DFT results

MgY2CoC (P4/mmm) / r2SCAN+SOC / N(E) within ~0.4 eV of E<sub>F</sub>: 0.553 states/eV per atom
CaB2NbO6 (R-3), neutral Nb vacancy, 40-atom cell / HSE12 / N(E) within ~0.4 eV of E<sub>F</sub>: 0.233 states/eV per atom
Ba<sub>3</sub>EuTi<sub>4</sub>O<sub>10</sub> (barium europium titanium oxide) (#139) / r2SCAN+SOC / N(E) within ~0.4 eV of E<sub>F</sub>: 0.532 states/eV per atom / maximum spin magnetic moment on a single atom: 6.466 μ_B / maximum absolute m<sub>orb</sub> over all atomic sites: 0.211 μ_B
Ru2Si3Ge (Pn-3m) / DFT (r2SCAN) / N(E) within ~0.4 eV of E<sub>F</sub>: 0.626 states/eV per atom
CdBiAs (cadmium bismuth arsenide) (#156) / rMS-RPBEl / N(E) within ~0.4 eV of E<sub>F</sub>: 0.410 states/eV per atom
Ca<sub>2</sub>Pt<sub>3</sub>AgGe<sub>4</sub> (calcium platinum silver germanide) (#115), neutral vacant Ca site, 30-atom supercell / DFT (PBEsol) / N(E) within ~0.4 eV of E<sub>F</sub>: 0.453 states/eV per atom
Zr<sub>3</sub>TaN<sub>4</sub> (zirconium tantalum nitride) (#166) / DFT (r2SCAN) / N(E) within ~0.4 eV of E<sub>F</sub>: 0.341 states/eV per atom
HfCoGe (hafnium cobalt germanide) (#62), -1.2% (001) biaxial strain / DFT (r2SCAN) (remark: doubtful: the average over energy may be far from the value at the Fermi level itself, and can even change the other way) / N(E) within ~0.4 eV of E<sub>F</sub>: 0.655 states/eV per atom
V<sub>3</sub>MoW intermetallic (#63) / r2SCAN+SOC / N(E) within ~0.4 eV of E<sub>F</sub>: 1.036 states/eV per atom / formation energy referenced to the I4/mmm phases of V<sub>3</sub>W<sub>2</sub> and V<sub>3</sub>Mo<sub>2</sub>: 3.848 meV per atom
eta-carbide-type Ti<sub>3</sub>Cu<sub>3</sub>O, Cu-site Sb (6-fold site), 1 out of 12 / DFT (PBEsol) / N(E) within ~0.4 eV of E<sub>F</sub>: 0.867 states/eV per atom
Zr<sub>6</sub>NbRh<sub>5</sub> intermetallic (#71) / HISS / N(E) within ~0.4 eV of E<sub>F</sub>: 0.538 states/eV per atom
Ti6NbMoC4 (R3m), neutral Ti vacancy (site 1 of 2), 24-atom cell / DFT (r2SCAN) / N(E) within ~0.4 eV of E<sub>F</sub>: 0.602 states/eV per atom
Mg<sub>3</sub>HfCo<sub>8</sub> intermetallic (#156) / DFT (r2SCAN) / N(E) within ~0.4 eV of E<sub>F</sub>: 0.813 states/eV per atom / DOS spin polarization near E<sub>F</sub>: -55.23 % / maximum spin magnetic moment on a single atom: 1.797 μ_B
CaYSe2 (P4/mmm) / AM05+SOC / N(E) within ~0.4 eV of E<sub>F</sub>: 0.323 states/eV per atom
YSc<sub>2</sub>ZrSb<sub>2</sub> (yttrium scandium zirconium antimonide) (#107), neutral vacant Sb site (next to 4 Sc, 4 Y and 1 Zr), 30-atom supercell / hybrid DFT (HSE06) / N(E) within ~0.4 eV of E<sub>F</sub>: 0.683 states/eV per atom
InSnAu<sub>4</sub>Sb<sub>2</sub>Bi<sub>4</sub> (#6) / DFT (PBEsol) / N(E) within ~0.4 eV of E<sub>F</sub>: 0.375 states/eV per atom / max. Γ phonon freq. (computed cell): 131.2 cm^-1 / formation energy referenced to the R3m phases of InAu<sub>2</sub>SbBi<sub>2</sub> and SnAu<sub>2</sub>SbBi<sub>2</sub>: 0.977 meV per atom
La4Co3PdGe4N4 (I-42m) / DFT (PBEsol) / N(E) within ~0.4 eV of E<sub>F</sub>: 0.446 states/eV per atom / formation energy referenced to the P4/nmm phases of LaPdGeN and LaCoGeN: 0.675 meV per atom
La3GeS2 (P-3m1), Sb substituting for Ge, 1 in 4 / DFT (r2SCAN) / N(E) within ~0.4 eV of E<sub>F</sub>: 0.416 states/eV per atom
Al<sub>2</sub>TaNbSe<sub>8</sub> (aluminum tantalum niobium selenide) (#71) / DFT (r2SCAN) / N(E) within ~0.4 eV of E<sub>F</sub>: 0.204 states/eV per atom
Rh<sub>3</sub>CoNi<sub>3</sub>Al<sub>7</sub> intermetallic (#1) / DFT (PBEsol) / N(E) within ~0.4 eV of E<sub>F</sub>: 0.507 states/eV per atom
Ta<sub>3</sub>NbV<sub>2</sub>C<sub>3</sub> (tantalum niobium vanadium carbide) (#8) / hybrid DFT (HSE06) / N(E) within ~0.4 eV of E<sub>F</sub>: 0.264 states/eV per atom
La<sub>3</sub>Cu intermetallic (#62), Cu-site Co, Co doping level: 25% / DFT (r2SCAN) / N(E) within ~0.4 eV of E<sub>F</sub>: 1.144 states/eV per atom
HfCo6Ge4Si2 (P312), Pb substituting for Ge (site 1 of 3), 1 in 12 / DFT (r2SCAN) (remark: doubtful: the cells may differ in a second way, such as a distortion that only some of them made, so their differences needn't come from the stated change) / N(E) within ~0.4 eV of E<sub>F</sub>: 0.544 states/eV per atom
PbCoS2 (P4/nmm), no spin / GAM / N(E) within ~0.4 eV of E<sub>F</sub>: 0.625 states/eV per atom